DFT results

When a substitutional magnesium impurity at the aluminum site in ZnAlAsSe (R3m) is calculated with r2SCAN with HSE06 band edges, the charge-state transition level (-1/0) referenced to the VBM is 0.08 eV and the charge-state transition level (-1/0) under the CBM is 2.34 eV.
We ran DFT (r2SCAN) on BaAg2BiF8 (Pmn21) and found that its partial DOS of Ag 4d states at EF per eV and Ag atom is 2.35, its partial DOS of Ba 5d states at EF per eV and Ba atom is 0.024, its partial DOS of Bi 6s states at EF per eV and Bi atom is 0.040, its partial DOS of Bi 6p states at EF per eV and Bi atom is 0.057 and its partial DOS of F 2p states at EF per eV and F atom is 0.27.
When Rh4Zn2SnGe (P4/mmm) is calculated with DFT (r2SCAN), the density of states at the Fermi level with spin-orbit coupling is 0.30 per eV per atom.
We ran r2SCAN+rVV10 on gallium diiodide (GaI2) (R3c) and found that its Ga 4s PDOS per atom integrated over occupied states is 1.5, its occupied Ga 4s band centre relative to the VBM is -4.23 eV, its Ga 4p PDOS per atom integrated over occupied states is 1.4, its I 5p PDOS per atom integrated over occupied states is 5.1 and its occupied I 5p band centre relative to the VBM is -1.76 eV.
We ran r2SCAN with HSE06 band edges on a substitutional chlorine impurity at the oxygen site in phosphorus pentoxide (P2O5) (Fdd2) (site 16b, x/a = 0.08, y/b = 0.31, z/c = 0.02) (remark: further charges may be stable) and found that its zero-phonon transition energy for hole capture by the q = -1 defect is 4.55 eV, its E_rel (h⁺ capture at q = -1) is 1.71 eV, its mean phonon energy ħω for hole capture at q = -1 is 66 meV, its lower-bound estimate of the Huang–Rhys parameter S for hole trapping in charge state -1 is 26.0, its classical barrier height Eb for nonradiative h⁺ capture at q = -1 is 1.18 eV and its vertical emission energy for radiative hole capture by the -1 state is 2.84 eV.
When Sr3Rh2 (Cmmm) is calculated with DFT (r2SCAN), the CIE 1976 lightness is 74, the color coordinate a* is 1, the yellowness (b*) is 1 and the CIELAB chroma C* is 1.
We ran r2SCAN+U on Ca2FeGaO5 (Pnma) (at 300 K) and found that its κL,a is 3.2 W m-1 K-1, its b-axis lattice thermal conductivity is 3.6 W m-1 K-1 and its lattice thermal conductivity along [001] is 3.5 W m-1 K-1.
When P63/mmc C(0001) on F-43m CdSe(110) is calculated with r2SCAN+rVV10 with HSE06 band edges (remark: this method failed a lab check: a barrier's change between two metals on one substrate), the Schottky barrier Φn is -0.06 eV and the Schottky barrier Φp is 1.45 eV.